Simulation summary

| crystal | symmetry | theory | result |
|---|---|---|---|
| InN4Sc3 | Cmmm | DFT-PBE | volume of the conventional unit cell 190.7 Å³; number of formula units Z 2 |
| ScTiVIr2 | I-4m2 | DFT (LDA) | volume of the conventional unit cell 170.5 Å³; number of formula units Z 2 |
| WIrO4 | Cmmm | DFT-PBEsol | volume of the conventional unit cell 130.9 Å³; number of formula units Z 2 |
| CNSb2Ti4 | P-3m1 | DFT-r2SCAN | volume of the conventional unit cell 117.7 Å³; number of atoms in the cell 8; volume per atom 14.71 Å³ |
| vacancy-ordered double perovskite Br6Cs2Zr | - | DFT-PBEsol | volume of the conventional unit cell (36 atoms) 1258 Å³ |
| Al3Cd2InO8 | R-3m | MACE-MPA-0 (machine-learned potential) | volume of the conventional unit cell (hexagonal axes) 488.3 Å³; number of atoms in the cell 42 |
| BBeTi | P-6m2 | PET-OMAD-S (machine-learned potential) | volume of the conventional unit cell (3 atoms) 28.71 Å³ |
| AsCo2Fe2P3Pd4 | Fmm2 | DFT-HSE06 | volume of the conventional unit cell 604.2 Å³; number of atoms in the cell 48 |
| Co4MgY | F-43m | rVV10 | volume of the conventional unit cell (24 atoms) 349.1 Å³ |
| Hf12MgN6S12 | P-31m | DFT-r2SCAN | volume of the conventional unit cell 528.2 Å³; number of atoms in the cell 31 |
| Ag5EuKPd5 | Cmm2 | revPBE+U | volume of the conventional unit cell (Z = 2) 509.8 Å³; volume per atom 21.24 Å³ |
| Ca6In2O | Fm-3m | DFT-r2SCAN | volume of the conventional unit cell 983.9 Å³; number of formula units Z 4 |